DFT results

Q: What does PET-MAD-S 1.6 (machine-learned potential) give for tetragonal In3NAs2 in I-4m2?
A: The unit cell volume is 281.1 Å³ and the number of formula units Z is 2.

Task: estimate the r2SCAN+U result for rhombohedral MgTiMoP3O12 in R3c.
Answer: unit cell volume (hexagonal axes, Z = 6) 1349 Å³

Q: What does GGA-PBEsol give for trigonal MnCuNaTe2 in P3m1?
A: The unit cell volume is 123.0 Å³, the number of atoms in the cell is 5 and the volume per atom is 24.61 Å³.

Task: estimate the GGA-PBEsol result for tetragonal PbPd2Lu2 in P4/mbm.
Answer: unit cell volume (10 atoms) 208.6 Å³

Q: What does Stillinger-Weber (force field) give for Hg2Zn2Se3Te in R3m?
A: The unit cell volume (hexagonal axes) is 643.1 Å³ and the number of atoms in the cell is 24.

Q: What does GGA-PBEsol give for trigonal AlIn2P3 in P-3m1?
A: The unit cell volume (Z = 1) is 113.2 Å³.

Q: What does r2SCAN meta-GGA give for rhombohedral LiAsCl6 in R-3?
A: The unit cell volume (hexagonal axes, Z = 3) is 542.8 Å³.

Q: What does GGA-PBE give for tetragonal TaBiO4 in I4_1/amd?
A: The unit cell volume is 390.2 Å³, the number of formula units Z is 4 and the volume per atom is 16.26 Å³.

Task: estimate the r2SCAN+rVV10 result for monoclinic PuLi2Rb2Se4 in C2/m.
Answer: unit cell volume 486.7 Å³, number of formula units Z 2 and volume per atom 27.04 Å³

Q: What does r2SCAN+rVV10 give for 1T-VLiS2?
A: The unit cell volume (4 atoms) is 62.12 Å³.

Task: estimate the HISS+SOC result for monoclinic ordered Sr0.5Ca0.5As2 in C2/m.
Answer: unit cell volume (12 atoms) 297.2 Å³ and volume per atom 24.76 Å³

Task: estimate the GGA-PBE result for rhombohedral Al7Pt in R-3m.
Answer: unit cell volume (hexagonal axes, Z = 3) 390.3 Å³

Task: estimate the GGA-PBEsol result for θ-MnN.
Answer: unit cell volume (Z = 2) 34.12 Å³

Q: What does PET-OMAD-S+D3(BJ) (machine-learned potential) give for ScAlN2 in R-3m?
A: The unit cell volume (hexagonal axes) is 114.0 Å³ and the number of formula units Z is 3.

Task: estimate the HSE06 hybrid DFT result for monoclinic SnCsH2Br in Cm.
Answer: unit cell volume 307.4 Å³, number of formula units Z 2 and volume per atom 30.74 Å³

Q: What does GGA-PBEsol give for orthorhombic RuSr2O4 in Fmmm (remark: doubtful: it relaxed to a cell whose proportions differ from the given one's by over 8%)?
A: The unit cell volume is 373.6 Å³ and the number of formula units Z is 4.